| Formula | Symmetry | Functional | Remark | Formation energy [eV per atom] |
|---|---|---|---|---|
| Sr2Au2GeSi | P4mm | HSE06 | doubtful: it includes the strain energy of another functional's geometry | -0.46 |